r²SCAN gives tetragonal SrCoAgP (P4/nmm) a 3d orbital population per Co atom (occupied states) of 8.0, a DOS-weighted average of E − E_F over occupied Co 3d states of -2.21 eV, a 4d orbital population per Ag atom (occupied states) of 9.9, a DOS-weighted average of E − E_F over occupied Ag 4d states of -4.79 eV, a 3p orbital population per P atom (occupied states) of 4.1 and a DOS-weighted average of E − E_F over occupied P 3p states of -4.26 eV.

r²SCAN gives YAu3Al (P21/m) a 4d orbital population per Y atom (occupied states) of 2.1, a DOS-weighted average of E − E_F over occupied Y 4d states of -2.86 eV, a 5d orbital population per Au atom (occupied states) of 9.6, a DOS-weighted average of E − E_F over occupied Au 5d states of -5.13 eV, a 3p orbital population per Al atom (occupied states) of 2.5 and a DOS-weighted average of E − E_F over occupied Al 3p states of -3.91 eV.

r²SCAN predicts that tetragonal NaAcTiO4 (P4/nmm) has a 6d orbital population per Ac atom (occupied states) of 1.1, a mean energy of the filled actinium 6d states measured from the valence band edge of -2.01 eV, a 5f orbital population per Ac atom (occupied states) of 0.4, a mean energy of the filled actinium 5f states measured from the valence band edge of -1.56 eV, a 3d orbital population per Ti atom (occupied states) of 2.0 and a mean energy of the filled titanium 3d states measured from the valence band edge of -2.97 eV.

r²SCAN predicts that hexagonal ScCo6Si4 (P-6m2) has a 3d orbital population per Sc atom (occupied states) of 1.9, a DOS-weighted average of E − E_F over occupied Sc 3d states of -2.42 eV, a 3d orbital population per Co atom (occupied states) of 8.0, a DOS-weighted average of E − E_F over occupied Co 3d states of -1.96 eV, a 3p orbital population per Si atom (occupied states) of 3.0 and a DOS-weighted average of E − E_F over occupied Si 3p states of -4.26 eV.

r²SCAN+rVV10 predicts that SrIn2Bi2 (Cmcm) has a 5s orbital population per In atom (occupied states) of 1.3, a DOS-weighted average of E − E_F over occupied In 5s states of -4.54 eV, a 5p orbital population per In atom (occupied states) of 1.7, a 6s orbital population per Bi atom (occupied states) of 1.8, a DOS-weighted average of E − E_F over occupied Bi 6s states of -10.65 eV and a 6p orbital population per Bi atom (occupied states) of 3.7.

r²SCAN gives tetragonal Nb2NiZn (P4/mmm) a 4d orbital population per Nb atom (occupied states) of 4.5, a DOS-weighted average of E − E_F over occupied Nb 4d states of -2.20 eV, a 3d orbital population per Ni atom (occupied states) of 8.8, a DOS-weighted average of E − E_F over occupied Ni 3d states of -2.23 eV, a 3d orbital population per Zn atom (occupied states) of 9.9 and a DOS-weighted average of E − E_F over occupied Zn 3d states of -7.25 eV.

r²SCAN+rVV10 gives CeGaBr (P-3m1) a 5d orbital population per Ce atom (occupied states) of 1.9, a mean energy of the filled cerium 5d states measured from the valence band edge of -2.71 eV, a 4f orbital population per Ce atom (occupied states) of 1.2, a mean energy of the filled cerium 4f states measured from the valence band edge of -0.27 eV, a 4s orbital population per Ga atom (occupied states) of 1.0 and a mean energy of the filled gallium 4s states measured from the valence band edge of -6.42 eV.

r²SCAN predicts that Sr2Pt8Ge (Amm2) has a 5d orbital population per Pt atom (occupied states) of 9.1, a DOS-weighted average of E − E_F over occupied Pt 5d states of -3.02 eV, a 4s orbital population per Ge atom (occupied states) of 1.4, a DOS-weighted average of E − E_F over occupied Ge 4s states of -9.50 eV, a 4p orbital population per Ge atom (occupied states) of 2.9 and a DOS-weighted average of E − E_F over occupied Ge 4p states of -4.02 eV.

r²SCAN gives orthorhombic La6CuIn3 (Pnnm) a 5s orbital population per In atom (occupied states) of 1.2, a DOS-weighted average of E − E_F over occupied In 5s states of -5.17 eV, a 5p orbital population per In atom (occupied states) of 2.1 and a DOS-weighted average of E − E_F over occupied In 5p states of -1.17 eV.

r²SCAN gives orthorhombic Y3Ga3Si (Imm2) a 4d orbital population per Y atom (occupied states) of 2.0, a DOS-weighted average of E − E_F over occupied Y 4d states of -1.85 eV, a 4s orbital population per Ga atom (occupied states) of 1.0, a DOS-weighted average of E − E_F over occupied Ga 4s states of -6.74 eV, a 4p orbital population per Ga atom (occupied states) of 2.4 and a DOS-weighted average of E − E_F over occupied Ga 4p states of -2.51 eV.

r²SCAN+rVV10 predicts that rhombohedral CsRb2SbCl6 (R3) has a 5p orbital population per Cs atom (occupied states) of 6.0, a mean energy of the filled cesium 5p states measured from the valence band edge of -6.97 eV, a 4p orbital population per Rb atom (occupied states) of 6.0, a mean energy of the filled rubidium 4p states measured from the valence band edge of -9.51 eV, a 5s orbital population per Sb atom (occupied states) of 2.0 and a mean energy of the filled antimony 5s states measured from the valence band edge of -6.86 eV.

r²SCAN+rVV10 predicts that SrIn2Se4 (Cccm) has a 5s orbital population per In atom (occupied states) of 1.0, a mean energy of the filled indium 5s states measured from the valence band edge of -5.49 eV, a 5p orbital population per In atom (occupied states) of 1.6, a 4p orbital population per Se atom (occupied states) of 4.8 and a mean energy of the filled selenium 4p states measured from the valence band edge of -1.70 eV.

r²SCAN predicts that LaAu3Al2 (Cmcm) has a 3p orbital population per Al atom (occupied states) of 2.5 and a DOS-weighted average of E − E_F over occupied Al 3p states of -3.72 eV.

r²SCAN predicts that TiNi (Pnma) has a 3d orbital population per Ti atom (occupied states) of 3.0, a DOS-weighted average of E − E_F over occupied Ti 3d states of -2.15 eV, a 3d orbital population per Ni atom (occupied states) of 8.8 and a DOS-weighted average of E − E_F over occupied Ni 3d states of -2.65 eV.

r²SCAN predicts that orthorhombic Mg2Ag3Au3 (Immm) has a 4d orbital population per Ag atom (occupied states) of 9.9, a DOS-weighted average of E − E_F over occupied Ag 4d states of -4.95 eV, a 5d orbital population per Au atom (occupied states) of 9.8 and a DOS-weighted average of E − E_F over occupied Au 5d states of -4.63 eV.

r²SCAN gives La5RhZn2 (Pbam) a 3d orbital population per Zn atom (occupied states) of 9.9 and a DOS-weighted average of E − E_F over occupied Zn 3d states of -7.05 eV.

r²SCAN gives cubic Ba2BiZnO6 (Fm-3m) a 3d orbital population per Zn atom (occupied states) of 9.8, a DOS-weighted average of E − E_F over occupied Zn 3d states of -4.93 eV, a 2p orbital population per O atom (occupied states) of 5.1 and a DOS-weighted average of E − E_F over occupied O 2p states of -1.59 eV.

r²SCAN gives Ca2AgGa3 (Fmmm) a 4d orbital population per Ag atom (occupied states) of 9.8, a DOS-weighted average of E − E_F over occupied Ag 4d states of -5.03 eV, a 4s orbital population per Ga atom (occupied states) of 1.3, a DOS-weighted average of E − E_F over occupied Ga 4s states of -6.30 eV, a 4p orbital population per Ga atom (occupied states) of 2.7 and a DOS-weighted average of E − E_F over occupied Ga 4p states of -2.24 eV.

r²SCAN gives rhombohedral InZr3F15 (R-3c) a 2p orbital population per F atom (occupied states) of 5.6 and a mean energy of the filled fluorine 2p states measured from the valence band edge of -1.69 eV.

r²SCAN+rVV10 gives monoclinic Y6CTe3Se2 (C2/m) a 4d orbital population per Y atom (occupied states) of 2.1, a 2p orbital population per C atom (occupied states) of 3.3, a DOS-weighted average of E − E_F over occupied C 2p states of -2.64 eV, a 5s orbital population per Te atom (occupied states) of 1.6, a DOS-weighted average of E − E_F over occupied Te 5s states of -12.40 eV and a 5p orbital population per Te atom (occupied states) of 4.6.

r²SCAN+rVV10 predicts that monoclinic KNaHgSe2 (P2/c) has a 3p orbital population per K atom (occupied states) of 6.0, a mean energy of the filled potassium 3p states measured from the valence band edge of -13.24 eV, a 5d orbital population per Hg atom (occupied states) of 9.9, a mean energy of the filled mercury 5d states measured from the valence band edge of -6.75 eV, a 4p orbital population per Se atom (occupied states) of 5.1 and a mean energy of the filled selenium 4p states measured from the valence band edge of -1.18 eV.

r²SCAN predicts that tetragonal CrNi2Ir (P4/mmm) has a 3d orbital population per Cr atom (occupied states) of 5.0, a DOS-weighted average of E − E_F over occupied Cr 3d states of -2.55 eV, a 3d orbital population per Ni atom (occupied states) of 8.8, a DOS-weighted average of E − E_F over occupied Ni 3d states of -2.15 eV, a 5d orbital population per Ir atom (occupied states) of 8.0 and a DOS-weighted average of E − E_F over occupied Ir 5d states of -3.56 eV.

r²SCAN gives cubic DyNiSb (F-43m) a 5p orbital population per Sb atom (occupied states) of 3.7 and a mean energy of the filled antimony 5p states measured from the valence band edge of -3.24 eV.

r²SCAN predicts that hexagonal YNi2Al (P6_3/mmc) has a 4d orbital population per Y atom (occupied states) of 2.1, a DOS-weighted average of E − E_F over occupied Y 4d states of -2.39 eV, a 3d orbital population per Ni atom (occupied states) of 8.9, a DOS-weighted average of E − E_F over occupied Ni 3d states of -1.90 eV, a 3p orbital population per Al atom (occupied states) of 2.5 and a DOS-weighted average of E − E_F over occupied Al 3p states of -2.95 eV.

r²SCAN predicts that orthorhombic Ba3Ga2Pb2 (Immm) has a 6s orbital population per Pb atom (occupied states) of 1.6, a DOS-weighted average of E − E_F over occupied Pb 6s states of -8.57 eV, a 6p orbital population per Pb atom (occupied states) of 3.6 and a DOS-weighted average of E − E_F over occupied Pb 6p states of -1.66 eV.

r²SCAN predicts that Rh3Ge2 (Cmcm) has a 4d orbital population per Rh atom (occupied states) of 8.4, a DOS-weighted average of E − E_F over occupied Rh 4d states of -2.81 eV, a 4s orbital population per Ge atom (occupied states) of 1.4, a DOS-weighted average of E − E_F over occupied Ge 4s states of -9.62 eV, a 4p orbital population per Ge atom (occupied states) of 2.6 and a DOS-weighted average of E − E_F over occupied Ge 4p states of -4.26 eV.

r²SCAN predicts that rhombohedral Au2SnBi (R-3m) has a 6s orbital population per Bi atom (occupied states) of 1.9, a DOS-weighted average of E − E_F over occupied Bi 6s states of -11.00 eV, a 6p orbital population per Bi atom (occupied states) of 3.2 and a DOS-weighted average of E − E_F over occupied Bi 6p states of -3.18 eV.

r²SCAN gives tetragonal Ag2Au3 (P4/m) a 4d orbital population per Ag atom (occupied states) of 9.9, a DOS-weighted average of E − E_F over occupied Ag 4d states of -4.62 eV, a 5d orbital population per Au atom (occupied states) of 9.8 and a DOS-weighted average of E − E_F over occupied Au 5d states of -4.32 eV.

r²SCAN+rVV10 gives monoclinic KNaPuSe3 (P2_1/m) a 3p orbital population per K atom (occupied states) of 6.0, a mean energy of the filled potassium 3p states measured from the valence band edge of -13.28 eV, a 6d orbital population per Pu atom (occupied states) of 2.4, a 5f orbital population per Pu atom (occupied states) of 5.1, a mean energy of the filled plutonium 5f states measured from the valence band edge of -1.40 eV and a 4p orbital population per Se atom (occupied states) of 4.7.

r²SCAN gives tetragonal CaYIr4Ge4 (P4/mmm) a 4d orbital population per Y atom (occupied states) of 2.0, a DOS-weighted average of E − E_F over occupied Y 4d states of -3.12 eV, a 5d orbital population per Ir atom (occupied states) of 8.1, a DOS-weighted average of E − E_F over occupied Ir 5d states of -3.37 eV, a 4s orbital population per Ge atom (occupied states) of 1.4 and a DOS-weighted average of E − E_F over occupied Ge 4s states of -9.95 eV.

r²SCAN predicts that hexagonal Ca2Au2AsP (P-6m2) has a 5d orbital population per Au atom (occupied states) of 9.6, a DOS-weighted average of E − E_F over occupied Au 5d states of -5.78 eV, a 4s orbital population per As atom (occupied states) of 1.8, a DOS-weighted average of E − E_F over occupied As 4s states of -11.98 eV, a 4p orbital population per As atom (occupied states) of 4.5 and a DOS-weighted average of E − E_F over occupied As 4p states of -3.82 eV.

r²SCAN predicts that orthorhombic Sc2Zn3Al3 (Pmmm) has a 3d orbital population per Sc atom (occupied states) of 2.3, a DOS-weighted average of E − E_F over occupied Sc 3d states of -1.59 eV, a 3d orbital population per Zn atom (occupied states) of 9.9, a DOS-weighted average of E − E_F over occupied Zn 3d states of -7.25 eV, a 3p orbital population per Al atom (occupied states) of 2.6 and a DOS-weighted average of E − E_F over occupied Al 3p states of -2.99 eV.